Simulation summary

r2SCAN predicts that Ba2AgAu3Ga4 (P-4m2, No. 115) has a distance to the convex hull of 19 meV per atom, a cohesive energy of the solid of 3.41 eV per atom, a density of states at the Fermi energy of 0.56 per eV per atom, a bare electronic specific heat coefficient γ of 13.1 mJ/(mol K²), a ρ of 9.08 g/cm3 and an energy of formation including the spin-orbit interaction of -0.571 eV per atom.
r2SCAN predicts that DyRuB2 (Pnma) has a distance to the convex hull of 0.0 meV per atom, a density of states at the Fermi energy of 0.63 per eV per atom, a bare electronic specific heat coefficient γ of 5.92 mJ/(mol K²) and a ρ of 9.58 g/cm3.
r2SCAN predicts that monoclinic potassium tetrafluoroargentate(II) (K2AgF4) has a S_vib at 50 K of 23.8 J/(mol K), a S_vib at 100 K of 74.2 J/(mol K), a S_vib at 200 K of 161.0 J/(mol K), a S_vib at 298 K of 222.6 J/(mol K), a S_vib at 600 K of 338.8 J/(mol K) and a S_vib at 1000 K of 426.3 J/(mol K).
r2SCAN gives YIr2Ga2 (P4/nmm, No. 129) a distance to the convex hull of 5 meV per atom, a cohesive energy of the solid of 5.62 eV per atom, a density of states at the Fermi energy of 0.40 per eV per atom, a bare electronic specific heat coefficient γ of 4.75 mJ/(mol K²), a ρ of 11.34 g/cm3 and an energy of formation including the spin-orbit interaction of -0.790 eV per atom.
r2SCAN predicts that ThPtSi (I4_1md, No. 109) has a distance to the convex hull of 0.0 meV per atom, a cohesive energy of the solid of 6.69 eV per atom, a density of states at the Fermi energy of 0.71 per eV per atom, a bare electronic specific heat coefficient γ of 5.01 mJ/(mol K²), a ρ of 11.8 g/cm3 and an energy of formation including the spin-orbit interaction of -1.277 eV per atom.
r2SCAN gives SrCaCu3 (Cmcm, No. 63) a distance to the convex hull of 40 meV per atom, a cohesive energy of the solid of 3.17 eV per atom, a density of states at the Fermi energy of 0.44 per eV per atom, a bare electronic specific heat coefficient γ of 5.20 mJ/(mol K²) and a ρ of 4.67 g/cm3.
r2SCAN gives MgRh2Zn2Ga2 (R-3m) a distance to the convex hull of 63 meV per atom, a cohesive energy of the solid of 3.50 eV per atom, a density of states at the Fermi energy of 0.43 per eV per atom, a bare electronic specific heat coefficient γ of 7.07 mJ/(mol K²) and a ρ of 7.95 g/cm3.
PBEsol+DMFT predicts that Sr2RhCoSi2 (P-4m2, No. 115) (+2.4% equibiaxial strain in (001)) has a Sommerfeld constant of 10.200 mJ/(mol K²).
r2SCAN gives TbCo2Ge2 (I4/mmm, No. 139) a distance to the convex hull of 0.0 meV per atom, a density of states at the Fermi energy of 0.49 per eV per atom, a bare electronic specific heat coefficient γ of 5.85 mJ/(mol K²), a ρ of 8.86 g/cm3 and a net magnetic moment excluding 4f moments of 0.00 μB per formula unit.
PBEsol+DMFT predicts that RuCu5Pd3 (Imm2, No. 44) has a Sommerfeld constant of 29.781 mJ/(mol K²).
r2SCAN+rVV10 predicts that Ba3Al2Sb4 (C2/m) has a distance to the convex hull of 43 meV per atom, a cohesive energy of the solid of 3.72 eV per atom, a density of states at the Fermi energy of 0.04 per eV per atom, a bare electronic specific heat coefficient γ of 0.81 mJ/(mol K²), a ρ of 5.05 g/cm3 and an energy of formation including the spin-orbit interaction of -0.908 eV per atom.
PBEsol+DMFT predicts that HfNbC2 (R-3m, No. 166) (+2% equibiaxial strain in (11-20)) has a Sommerfeld constant of 3.424 mJ/(mol K²).
r2SCAN predicts that Pd2RhO4 (C2/m) has a distance to the convex hull of 109 meV per atom, a cohesive energy of the solid of 4.21 eV per atom, a density of states at the Fermi energy of 0.23 per eV per atom, a bare electronic specific heat coefficient γ of 3.85 mJ/(mol K²) and a ρ of 8.10 g/cm3.
r2SCAN predicts that TaRu6In5 (Cmmm) has a distance to the convex hull of 105 meV per atom, a cohesive energy of the solid of 4.96 eV per atom, a density of states at the Fermi energy of 0.60 per eV per atom, a bare electronic specific heat coefficient γ of 16.9 mJ/(mol K²), a ρ of 11.61 g/cm3 and an energy of formation including the spin-orbit interaction of -0.150 eV per atom.
r2SCAN predicts that Cu3Au-type ZrIr3 has a heat capacity C_p at 300 K of 98.4 J/(mol K), a specific heat capacity at 300 K of 0.148 J/g·K and an electronic heat capacity of 2.0 J/(mol K).
r2SCAN gives Ca4CuZn3 (Pmm2, No. 25) a distance to the convex hull of 2 meV per atom, a cohesive energy of the solid of 2.29 eV per atom, a density of states at the Fermi energy of 0.67 per eV per atom, a bare electronic specific heat coefficient γ of 12.72 mJ/(mol K²) and a ρ of 3.41 g/cm3.
r2SCAN gives PdGe2 (Fm-3m, No. 225) a S_vib at 50 K of 18.9 J/(mol K), a S_vib at 100 K of 48.9 J/(mol K), a S_vib at 200 K of 92.7 J/(mol K), a S_vib at 298 K of 121.2 J/(mol K), a S_vib at 600 K of 172.5 J/(mol K) and a S_vib at 1000 K of 210.3 J/(mol K).
PBEsol+DMFT gives Zr3Co2In3 (P-62m, No. 189) a Sommerfeld constant of 11.232 mJ/(mol K²).
r2SCAN predicts that Sr2Pd3Au4 (Fmmm, No. 69) has a distance to the convex hull of 15 meV per atom, a cohesive energy of the solid of 3.89 eV per atom, a density of states at the Fermi energy of 0.30 per eV per atom, a bare electronic specific heat coefficient γ of 6.48 mJ/(mol K²), a ρ of 11.68 g/cm3 and an energy of formation including the spin-orbit interaction of -0.597 eV per atom.
r2SCAN predicts that Co2PdPt (P4/nmm, No. 129) has a distance to the convex hull of 34 meV per atom, a cohesive energy of the solid of 4.87 eV per atom, a density of states at the Fermi energy of 0.69 per eV per atom, a bare electronic specific heat coefficient γ of 6.48 mJ/(mol K²), a ρ of 13.22 g/cm3 and an energy of formation including the spin-orbit interaction of -0.059 eV per atom.
r2SCAN gives Pd3In with 2/18 substitution of Pd atoms by Cu and 2/6 substitution of In atoms by Sn a relative formation volume of -10.3 %, a formation enthalpy of -0.492 eV/atom and an energy relative to competing phases of 0.0061 eV/atom.
r2SCAN predicts that Ca3AgSn3 (C2/m, No. 12) has a distance to the convex hull of 0.0 meV per atom, a cohesive energy of the solid of 3.37 eV per atom, a density of states at the Fermi energy of 0.24 per eV per atom, a bare electronic specific heat coefficient γ of 3.99 mJ/(mol K²), a ρ of 4.95 g/cm3 and an energy of formation including the spin-orbit interaction of -0.674 eV per atom.
a learned potential, harmonic, at constant volume, without any electrons' part, on a structure that the potential relaxed and DFT didn't predicts that Ti3Ru2OsP3 (Amm2, No. 38) has a harmonic phonon heat capacity at 298 K calculated with a machine-learned potential of 198.0 J/(mol K).
r2SCAN predicts that La2Mg15In2 (R-3m, No. 166) has a distance to the convex hull of 27 meV per atom, a cohesive energy of the solid of 2.16 eV per atom, a density of states at the Fermi energy of 0.30 per eV per atom, a bare electronic specific heat coefficient γ of 13.5 mJ/(mol K²) and a ρ of 3.11 g/cm3.